First-principles data

Calculations on Cr11Se18 (space group #10) with r²SCAN yield a density of 5.05 g/cm³, an energy above competing phases of 66 meV/atom, a cohesive energy of 3.62 eV/atom and a states at Fermi level of 0.23 per eV per atom. Calculations on CoAl2Ge2 (space group #12) with r²SCAN yield a density of 5.552 g/cm³, a mean distance to the nearest neighbour of 2.412 Å, a lattice constant a of 8.666 Å, a lattice constant b of 3.732 Å, a lattice constant c of 9.560 Å and a β of the conventional cell of 92.54 °.